First-principles data

formula & space group & theory & remark & result \\
\hline
Ti$_2$SiSb$_3$ & P$\bar{4}$m2, #115 & r²SCAN & - & cell volume (Z = 1) 119.0 Å³ \\
ZnAl & P$\bar{6}$m2, #187 & PBE+D3 & - & cell volume 30.65 Å³; number of atoms in the cell 2 \\
AlReSi & P4/nmm, #129 & r²SCAN & - & cell volume 81.00 Å³; number of formula units Z 2; volume per atom 13.50 Å³ \\
Sn7Ge5 & Cm & GFN1-xTB (tight binding) & doubtful: it relaxed to a cell whose proportions differ from the given one's by over 8% & cell volume (24 atoms) 487.8 Å³ \\
In$_3$PdNi$_2$Ca$_6$ & Cmmm, #65 & HSE06 & - & cell volume 593.2 Å³; number of formula units Z 2; volume per atom 24.72 Å³ \\
Ga$_2$In$_3$P$_4$Sb & R3m, #160 & PBEsol & - & cell volume (hexagonal axes) 746.3 Å³; number of formula units Z 3 \\
RbKI$_2$BrCl & P1, #1 & HISS & - & cell volume 511.2 Å³; number of formula units Z 2 \\
Zn$_5$CdMgSe$_7$ & R3m, #160 & r²SCAN & - & cell volume (hexagonal axes, Z = 3) 1009 Å³ \\
Al$_3$V$_2$ & P4/m, #83 & LDA & - & cell volume 137.9 Å³; number of formula units Z 2 \\
Tl$_2$RbClBr$_2$ & Cm, #8 & PET-OMat-S (machine-learned potential) & - & cell volume (Z = 4) 926.9 Å³; volume per atom 38.62 Å³ \\
CoCuO$_2$ & C2/m, #12 & r2SCAN+U & - & cell volume (8 atoms) 79.44 Å³; volume per atom 9.930 Å³ \\
In$_3$AgPt$_2$Y$_3$ & P$\bar{6}$2m, #189 & r²SCAN & - & cell volume (9 atoms) 198.3 Å³ \\
NbHf$_3$CN$_3$ & Pm$\bar{3}$m, #221 & LDA & - & cell volume 88.98 Å³; number of atoms in the cell 8 \\
La8BiSb5 & I-4 & r2SCAN+rVV10 & - & cell volume (Z = 2) 913.4 Å³ \\
ScO$_2$H & Cmc2$_1$, #36 & r2SCAN+rVV10 & - & cell volume 167.8 Å³; number of formula units Z 4; volume per atom 10.49 Å³ \\
CuCN$_2$ & Cmcm, #63 & PET-OMat-S (machine-learned potential) & - & cell volume (Z = 4) 165.5 Å³ \\
cotunnite HfO$_2$ & - & HSE06 & - & cell volume 118.7 Å³; number of atoms in the cell 12 \\
EuI3 & Cmcm & r2SCAN+rVV10 & - & cell volume 604.6 Å³; number of formula units Z 4; volume per atom 37.79 Å³ \\
La4IrGa3 & Pmm2 & r2SCAN+rVV10 & - & cell volume (8 atoms) 211.0 Å³; volume per atom 26.37 Å³ \\
SnCoCu$_2$ & Fm$\bar{3}$m, #225 & PBEsol & - & cell volume (16 atoms) 212.5 Å³ \\
InBi & P4/nmm & PBEsol & - & cell volume 117.1 Å³; number of atoms in the cell 4; volume per atom 29.29 Å³ \\
In2GaAl2As5 & Cm & PET-MAD-S 1.6 (machine-learned potential) & - & cell volume 498.7 Å³; number of formula units Z 2 \\
GaCd$_2$Ag & R3m, #160 & PBEsol & - & cell volume (hexagonal axes, Z = 3) 225.6 Å³; volume per atom 18.80 Å³ \\
YB$_3$O$_6$ & P2$_1$, #4 & r²SCAN & - & cell volume (20 atoms) 168.0 Å³; volume per atom 8.400 Å³ \\
Mg$_3$Ca$_2$Li & P6$_3$/mmc, #194 & r²SCAN & - & cell volume (12 atoms) 337.4 Å³ \\
TiZrBa$_2$O$_6$ & Fm$\bar{3}$m, #225 & PBEsol & - & cell volume 540.5 Å³; number of atoms in the cell 40; volume per atom 13.51 Å³ \\
CuYO$_2$ & C2/m, #12 & PBEsol & - & cell volume (Z = 2) 120.3 Å³ \\
In$_2$HgS$_4$ & Fd$\bar{3}$m, #227 & r2SCAN+rVV10 & - & cell volume 1293 Å³; number of formula units Z 8; volume per atom 23.09 Å³ \\
Na$_6$PoO$_5$ & I4mm, #107 & r²SCAN & - & cell volume (24 atoms) 341.0 Å³ \\
AlLiTe$_2$ & R3m, #160 & PBEsol & - & cell volume (hexagonal axes, 12 atoms) 351.4 Å³; volume per atom 29.28 Å³ \\
Sn$_4$S$_3$Se$_5$ & P3m1, #156 & rev-vdW-DF2 & - & cell volume 295.7 Å³; number of formula units Z 1 \\
Zn$_4$Ca$_2$S$_2$TeSe$_3$ & C2, #5 & SevenNet-l3i5+D3(BJ) (machine-learned potential) & - & cell volume 621.2 Å³; number of formula units Z 2 \\